Computed values

At the TPSS level, tetragonal Ni$_2$ZrMg (space group P4/mmm) shows a unit-cell volume of 62.00 Å³ and a number of formula units Z of 1.
At the WC level, tetragonal CdLiCsTe$_2$ (space group I$\bar{4}$m2) shows a unit-cell volume (Z = 2) of 327.4 Å³.
At the SevenNet-l3i5 (machine-learned potential) level, hexagonal AgTi (space group P$\bar{6}$m2) shows a unit-cell volume (2 atoms) of 35.72 Å³.
At the DFT-PBE level, AlB2-type NbB2 (space group P6/mmm) shows a unit-cell volume (3 atoms) of 27.75 Å³.
According to DFT (LDA), monoclinic Al$_2$S$_3$ (aluminium sulphide) (space group Cc) has a unit-cell volume (20 atoms) of 408.9 Å³.
According to DFT-r2SCAN, orthorhombic SnMnLi2Se4 (space group #31) has a unit-cell volume (Z = 2) of 408.2 Å³ and a volume per atom of 25.51 Å³.
According to DFT-PBEsol, orthorhombic BiSnAu$_3$Sb (space group Cmcm) has a unit-cell volume (Z = 4) of 561.8 Å³.
At the DFT-PBEsol level, trigonal Ti$_2$WNb$_3$C$_6$ (space group P$\bar{3}$m1) shows a unit-cell volume of 126.2 Å³ and a number of atoms in the cell of 12.
According to r²SCAN+rVV10, Rb6Cl5F (space group C2/m) has a unit-cell volume (24 atoms) of 783.4 Å³.
At the DFT-r2SCAN level, monoclinic Au$_2$MgSr$_2$ (space group C2/m) shows a unit-cell volume of 564.4 Å³ and a number of formula units Z of 4.
According to DFT-r2SCAN, orthorhombic AlCo$_2$Ho$_2$ (space group Immm) has a unit-cell volume (10 atoms) of 182.4 Å³.
According to DFT-r2SCAN, monoclinic TaVC$_2$ (space group C2/m) has a unit-cell volume (Z = 6) of 242.6 Å³.
According to DFT-r2SCAN, monoclinic Nb$_4$TiSe$_2$S$_2$ (space group C2/m) has a unit-cell volume (18 atoms) of 320.4 Å³.
According to r²SCAN+rVV10, orthorhombic CsAlH$_4$ (cesium tetrahydroaluminate) (space group Pnma) has a unit-cell volume (Z = 4) of 453.1 Å³.
At the DFT (LDA) level, orthorhombic SnPbYGe (space group Cmcm) shows a unit-cell volume (Z = 4) of 386.9 Å³.
At the PET-OMat-S (machine-learned potential) level, cubic AlTiIrNb (space group F$\bar{4}$3m) (remark: not the ground state) shows a unit-cell volume of 255.2 Å³ and a number of formula units Z of 4.